Mg3Rh4Si [R-3m]; r2SCAN; plasma frequency 5.49 eV; rms Fermi velocity 7.38 ×10⁵ m/s; resistivity times mean free path 12.4 ×10⁻¹⁶ Ω m²; lowest plasma frequency 5.30 eV; highest plasma frequency 5.58 eV; resistivity times mean free path along best axis 12.0 ×10⁻¹⁶ Ω m²
junction between GaAsSb (87.5% Sb) and GaAsSb (12.5% Sb), strained to GaAs0.5Sb0.5 (001); HSE06+SOC; electron barrier from the first layer into the second -0.565 eV; hole barrier from the first layer into the second 0.486 eV; computed first layer's gap 0.662 eV; computed second layer's gap 0.584 eV
Sm3BiO7 [Cmcm]; r2SCAN shifted to the HSE06 gap; refractive index at long wavelengths 2.07; electronic permittivity 4.29; refractive index at 589 nm 2.15; birefringence at long wavelengths 0.048; birefringence at 589 nm 0.051; Abbe number 17
YSc2GaN4 [Pmm2, #25], cell parameters taken from YIn2GaN4; PET-OMAD-S (machine-learned potential); lowest optical phonon at the zone centre (negative if imaginary) 114.8 cm⁻¹
La2Ir3PtAs4 [P-4m2, #115]; r2SCAN; density 11.8 g/cm³
wurtzite-derived Zn3WN4; r2SCAN; mean linear thermal expansion at 300 K 5.3 ppm/K; mean linear thermal expansion from 300 to 1000 K 6.7 ppm/K; fully quasi harmonic thermal expansion at 300 K 5.4 ppm/K; mean Gruneisen parameter at 300 K 0.99; thermal pressure at 300 K 2.5 MPa/K; zero point swelling 0.67 % of volume
SrRu3O12 [R3c, #161]; r2SCAN; magnetisation 0.073 T; spin polarisation at Fermi level 100 %
La(CN2)Br [P2_1/m, #11]; r2SCAN; distance to the next valence band 0.00 eV
NaZn2Al4(131) surface [Cmmm, #65]; r2SCAN; work function 3.77 eV
BaCaS2 [R-3m]; r2SCAN; density 3.595 g/cm³; mean distance to the nearest neighbour 2.982 Å; lattice constant a 4.277 Å; lattice constant c 21.13 Å; mean distance from the Ba site to its 6 nearest neighbours 3.146 Å
Sr2Ir2In3 [C2/m, #12]; r2SCAN; interband ε2 (0.5 eV) 57; interband ε2 (0.75 eV) 39; interband ε2 (1 eV) 31; interband ε2 (1.25 eV) 28; interband ε2 (1.5 eV) 20; interband ε2 (2 eV) 11
Pd6GaSb [P4/mmm, #123]; r2SCAN; field gradient Vzz (Ga) -0.03 ×10²¹ V/m²; field gradient Vzz (Sb) 1.49 ×10²¹ V/m²; field gradient's asymmetry (Sb) 0.00; quadrupole coupling size (Sb) 19.6 MHz; highest NQR line (Sb) 5.87 MHz
Rb2AgFeBr6 [Fm-3m, #225]; HSE06; sizes of the largest moments within atomic spheres (Fe) 4.02 μB
NbW2Te2Se4 [P3m1, #156]; r2SCAN+rVV10; nearest neighbours (W–Se) 2.55 Å; nearest neighbours (Nb–Te) 2.78 Å
Na2CdTeS [P3m1, #156]; r2SCAN+rVV10; distance to the next valence band 0.00 eV
Y3GaSn2 [Pnma]; r2SCAN; computed band gap with spin-orbit coupling 0.00 eV